Formula & Space group & Method & Result \\
\hline
MgCd$_{5}$S$_{4}$TeSe & Cm, monoclinic & HSE & cell volume 650.9 Å³; number of formula units Z 2 \\
Sr$_{2}$Ca & Cm, monoclinic & r²SCAN & unit cell volume 626.8 Å³; number of formula units Z 4 \\
Hf$_{3}$Si$_{3}$N$_{8}$ & P$\bar{6}$, hexagonal & MACE-MPA-0 (machine-learned potential) & cell volume V (14 atoms) 187.8 Å³ \\
rock-salt sodium bromide & - & r²SCAN & unit cell volume (8 atoms) 210.9 Å³ \\